First-principles data

tetragonal Cu2LiPS4 in I-42m by HSE06 hybrid DFT => net magnetic moment 0.00 μB/formula unit
Zr5Te4 in I4/m by r2SCAN meta-GGA => net magnetic moment 0.00 μB/formula unit